First-principles data

At the r2SCAN level, Mg$_{2}$Zr$_{2}$NiPtZn$_{2}$ in P$\bar{4}$m2, #115 shows a Zr–Ni nearest-neighbor distance of 2.75 Å, a Zr–Zn nearest-neighbor distance of 2.75 Å, a Mg–Ni nearest-neighbor distance of 2.77 Å, a Mg–Zn nearest-neighbor distance of 2.77 Å and a Mg–Pt nearest-neighbor distance of 2.80 Å.
At the PBEsol level, vacancy-ordered double perovskite Cs2ZrBr6 in Fm-3m shows a min. optical phonon freq. at Γ (imag. as negative) of 28.52 cm-1, a relative permittivity ε$_{r}$ (electronic contribution, averaged over directions) of 3.642, a zero-frequency electronic refractive index (directional average) of 1.908 and a signed birefringence (n$_{ε}$ − n$_{ω}$) of 0.000.
According to r2SCAN, Sc$_{2}$S$_{3}$ in C2/m, #12 has a wavenumber of the highest-lying longitudinal polar phonon of 397 cm-1.
According to r²SCAN with HSE06's shift, Hf$_{0.79}$Ta$_{0.12}$Si$_{0.09}$O$_{2.06}$ glass (remark: a learned potential made the glass) has a calculated optical band gap E$_{g}$ from the Tauc plot of 5.183 eV and a refractive index at 633 nm of 2.061.
According to r2SCAN, ScHfFe4 in F-43m has an unscreened Drude plasma energy of 3.33 eV, a lowest bulk plasmon energy of 17.03 eV, a plasmonic FOM (−Re ε/Im ε) at 633 nm of 0.06, a solar absorptivity of the opaque material of 41 %, a daylight transmittance of a 10 nm film of 18 % and an average interband contribution to Im(ε) in the 800–2500 nm range of 41.
According to the Boltzmann equation for a metal (r²SCAN, scaled by Ziman's formula, with PBEsol's spin-orbit correction), KBaCu$_{2}$Sb$_{2}$ in P4mm, #99 has a r2SCAN Ziman electron-phonon resistivity at 77 K, SOC-corrected where applicable of 17.21 μΩ cm.
At the HSE06 level, RbBiZnTe$_{3}$ in Cmcm, #63 shows a cell volume per atom of 36.1 Å³ per atom.
At the AM05 level, Li2AgF3 in P-3m1 (at 3 GPa) shows a cell volume per atom of 9.8 Å³ per atom.
At the r²SCAN+rVV10 level, Rb$_{2}$Y$_{2}$PaS$_{6}$ in C2/m, #12 shows a cell volume per atom of 29.6 Å³ per atom.
In experiments on CaCO3 (R-3c), the bulk modulus is 73.3 GPa (calcite, 298 K). According to vdW-DF-cx, Reuss's bound, as under hydrostatic pressure, calcite CaCO$_{3}$ has a compression modulus of 75 GPa.
According to LAK, CSi7 in P-4m2 has a cell volume per atom of 17.6 Å³ per atom.
According to r2SCAN, HfMn$_{2}$Al$_{5}$ in I4/mmm, #139 has a ρλ along the worst axis of 38.7 ×10⁻¹⁶ Ω m² and a spin polarisation of the current of -8 %.